Computed values

## Zn2TeSe (P-4m2)
r2SCAN+rVV10 and r2SCAN results
remark: signs depend on the cell's orientation
d15 coefficient: -0.5 pC/N
d31 coefficient: -0.4 pC/N

## Cs2Nb3NpO12 (R-3m, rhombohedral)
r2SCAN meta-GGA results
E_hull: 21 meV atom⁻¹
energy of cohesion: 6.05 eV atom⁻¹
mass density: 5.41 g/cm3
energy of formation including the spin-orbit interaction: -2.789 eV atom⁻¹